Calculated properties

At the PBEsol level, RhRu3 in P-6m2 shows a lowest optical phonon at the zone centre (negative if imaginary) of 129.1 cm⁻¹, a resistivity from phonons at 300 K (in the basal plane) of 7.568 μΩ cm, a resistivity from phonons at 300 K (along c) of 10.46 μΩ cm, an electron-phonon coupling constant λ of 0.408 and an electrons' mean free path at 300 K of 7.401 nm.
According to PBEsol, tetragonal LaOCl in P4/nmm (pressurized to 1.5 GPa) has a lowest optical phonon at the zone centre (negative if imaginary) of 121.9 cm⁻¹, a mean lattice thermal conductivity at 300 K of 6.348 W/(m K), a lattice thermal conductivity across the c axis at 300 K of 8.130 W/(m K), a lattice thermal conductivity along the c axis at 300 K of 2.782 W/(m K) and a mean lattice thermal conductivity at 300 K with a single isotope of each element of 6.423 W/(m K).
As measured, AlN (P63mc) has a thermal conductivity of 250 W/(m K) (ceramic), a thermal conductivity of 2.85 W/(cm K) (2H) and a thermal conductivity of 260 W/(m K) (wurtzite). According to PBEsol, wurtzite AlN in P63mc has a lowest optical phonon at the zone centre (negative if imaginary) of 234.4 cm⁻¹, a mean lattice thermal conductivity at 300 K of 312.1 W/(m K), a lattice thermal conductivity across the c axis at 300 K of 324.3 W/(m K), a lattice thermal conductivity along the c axis at 300 K of 287.8 W/(m K) and a mean lattice thermal conductivity at 300 K with a single isotope of each element of 312.5 W/(m K).
According to PBEsol, trigonal SbAl2P2As in P3m1 has a lowest optical phonon at the zone centre (negative if imaginary) of 19.77 cm⁻¹.